Simulation summary

Ba-Au-Ga compound Ba$_2$Au$_3$Ga (space group Pmm2)
functional: DFT-LDA
remark: doubtful: it includes the strain energy of another functional's geometry
formation energy: -0.65 eV/atom

Sc-Pt-Zn compound ScPt$_2$Zn$_2$ (space group P2$_1$/m)
functional: r²SCAN
states at Fermi level with spin-orbit coupling: 0.39 per eV per atom
cohesive energy with spin-orbit coupling: 4.25 eV/atom